Q: What does PET-OMat-S (machine-learned potential) give for GdTe2 (space group P4/nmm)?
A: The unit-cell volume is 180.1 Å³, the number of atoms in the cell is 6 and the volume per atom is 30.01 Å³.

Q: What does r2SCAN+SOC give for TiNb2Ge6 (space group C222)?
A: The unit cell volume is 288.3 Å³ and the number of atoms in the cell is 18.

Task: estimate the GGA-PBEsol result for Li7Mn4CoO12 (space group C2) (remark: not the ground state).
Answer: unit cell volume 400.8 Å³, number of formula units Z 2 and volume per atom 8.349 Å³

Q: What does r2SCAN+U give for CrVBr4 (space group C2/c)?
A: The conventional cell volume is 652.1 Å³ and the number of atoms in the cell is 24.